Calculated properties

B (space group Pnnm, #58), at a temperature of 600 K; r²SCAN; lattice thermal conductivity κL of an individual 100 nm crystallite along the a axis: 13 W/(m K); phonon thermal conductivity in the b direction inside one 100 nm grain: 10 W/(m K); c-axis lattice thermal conductivity of a single 100 nm grain: 7.7 W/(m K)
Ca4RhZn3 (space group Pmm2, #25); r²SCAN; electric field gradient Vzz at Rh: 2.73 ×10²¹ V/m²; ηQ(Rh): 0.66
SrCa3IrO6 (space group C2), (010) surface, ending in 2 Sr over 2 O, from the bulk band edges; r²SCAN; E_vac − E_VBM: 2.4 eV
Y4CTeSe2 (space group P2/m); r²SCAN; unscreened Drude ħω_p: 2.88 eV; minimum unscreened plasma energy over polarizations: 2.19 eV; lowest volume plasmon energy Ep: 16.25 eV; solar absorptance αs (opaque): 65 %; VLT (10 nm film): 52 %; hyperbolic bandwidth: 0.00 eV
NbPt9Al2 (space group P4/mmm); r²SCAN; unscreened Drude ħω_p: 2.93 eV; solar absorptance αs (opaque): 41 %; VLT (10 nm film): 10 %; hyperbolic bandwidth: 0.00 eV; interband ε2 averaged over 800–2500 nm: 33
Pnma GeS(100) on P63/mmc Al5C3N(0001); r2SCAN+rVV10; ideal work of separation (W_sep): 0.503 J/m^2; shortest interfacial contact distance: 2.80 angstrom; interface dipole Δ: 0.117 eV
BaYCuS3 (space group P2_1/m, #11); r²SCAN; pressure coefficient of the band gap dE_g/dP: -10.2 meV/GPa; theoretical bandgap volume deformation potential αV: 0.58 eV; theoretical hydrostatic deformation potential of the lowest direct gap (dE/d ln V): 0.58 eV; bulk modulus −V(∂P/∂V): 57.0 GPa
Bi2AsSe (space group R-3m, #166); r2SCAN+rVV10 (remark: metallic, and in good metals electrons carry most of the heat); ratio of bulk modulus to shear modulus: 4.97; speed of longitudinal sound waves: 3.13 km/s; transverse sound velocity: 1.25 km/s; Debye-averaged speed of sound: 1.41 km/s; TD: 140 K; lower limit of lattice thermal conductivity: 0.35 W/(m K)
AgAlGaS3Br (space group Cm, #8), periodic 1/1 multilayer; PET-OMAD-S (machine-learned potential); polycrystalline shear modulus in the Voigt-Reuss-Hill approximation: 16.59 GPa; isotropic Young's modulus in the Voigt–Reuss–Hill (VRH) scheme: 42.90 GPa; maximum zone-centre vibrational frequency of the computational cell: 454.9 cm⁻¹; Poisson's ratio (Hill): 0.293; polycrystalline longitudinal sound velocity: 3.808 km/s; aggregate shear-wave velocity VS: 2.062 km/s
Ba2CaB2Se6 (space group C2/m, #12); SevenNet-l3i5+D3(BJ) (machine-learned potential); volume per atom: 27 Å3/atom
Fm-3m Au(100) on Fm-3m NaCl(100); r2SCAN+rVV10 with HSE06 band edges (remark: this method failed a lab check: a barrier's change between two metals on one substrate); Schottky barrier to the conduction band: 3.30 eV; Schottky barrier to the valence band: 3.38 eV
PrOBr (space group P4/nmm, #129), Cl dopant on an O site, optimal growth conditions for forming the defect; r2SCAN+rVV10 with HSE06 band edges (remark: further charges may be stable); defect formation energy ΔHD,q (q = +1, EF = EV): -2.59 eV; defect formation energy ΔHD,q (q = 0, EF = EV): 2.49 eV